Calculated properties

According to VASP (PBE), P solute in (001)-oriented Ge in contact with Cl at Δμ = −0.43 eV has a threshold chemical potential for clearing of -0.716 eV, a mean surface stress of -0.123 N/m, an absolute chemical potential offset from the nearest phase boundary of 0.22 eV and a segregation energy E<sub>seg</sub> of -0.736 eV.